DFT results

Task: estimate the PBEsol result for a (111) film of YbSn3 (about 11 Å thick).
Answer: vacuum work function 3.9 eV

Q: What does r²SCAN give for GdIn$_{3}$(100) surface (Pm$\bar{3}$m) (top layer 2 In, then GdIn)?
A: The vacuum work function is 4.2 eV.

Task: estimate the r²SCAN result for the (110) surface of TiMnIrZn (F-43m) (6.3 Å film) (remark: doubtful).
Answer: vacuum work function 4.6 eV

Q: What does r²SCAN give for Sn$_{2}$Ge(001) surface (C2/m)?
A: The vacuum work function is 4.2 eV.

Task: estimate the PBEsol result for hcp elemental silver(10$\bar{1}$1) surface (film thickness 6.6 Å).
Answer: vacuum work function 4.5 eV
Experiment gives Ag (Fm-3m) a work function of 4.52 eV.

Q: What does HSE06 give for the (100) surface of MgZr2Sn (I4/mmm) (6.5 Å film)?
A: The vacuum work function is 3.8 eV.

Q: What does r²SCAN give for Y$_{2}$IrAgC(100) surface (P4/mmm) (top layer YAg, then YIrC)?
A: The vacuum work function is 3.0 eV.

Q: What does r²SCAN give for diiron phosphide(001) surface (Pnma) (film thickness 12.9 Å) (remark: doubtful)?
A: The vacuum work function is 4.4 eV.

Task: estimate the r²SCAN result for ZrNb$_{3}$C$_{4}$(01$\bar{1}$8) surface (R$\bar{3}$m) (top layer ZrNb$_{3}$C$_{4}$, then ZrNb$_{3}$C$_{4}$).
Answer: vacuum work function 3.5 eV

Task: estimate the r²SCAN result for Ba$_{3}$MnN$_{3}$(0001) surface (P6$_{3}$/m) (top layer Ba$_{3}$MnN$_{3}$, then Ba$_{3}$MnN$_{3}$).
Answer: vacuum work function 2.5 eV

Q: What does r²SCAN give for the (104) surface of Pt4HgZn3 (P4/mmm)?
A: The vacuum work function is 5.0 eV.

Task: estimate the r²SCAN result for the (100) surface of YCo (I41/amd).
Answer: vacuum work function 3.2 eV